Calculated properties

Task: estimate the LDA result for KRhSe2 (R-3m).
Answer: volume 21.7 Å³ per atom

Task: estimate the r2SCAN+rVV10 result for Al4AuCu3Te8 (P1).
Answer: volume 27.6 Å³ per atom